| Compound | Symmetry | Case | Method | Exchange splitting of the conduction band edge from G0W0 on top of r2SCAN including spin-orbit coupling [eV] | E(lowest empty d) − E_CBM (G₀W₀/r²SCAN + SOC) [eV] |
|---|---|---|---|---|---|
| InVO₃ | Pnma, orthorhombic | start: r²SCAN | spin-polarised G0W0 from r2SCAN (with r2SCAN+U's spin-orbit coupling added) | 0.00 | 0.58 |
| lanthanum cuprate (La₂CuO₄) | Cmce, orthorhombic | start: r²SCAN | spin-polarised G0W0 from r2SCAN (with r2SCAN+U's spin-orbit coupling added) | 0.00 | 0.00 |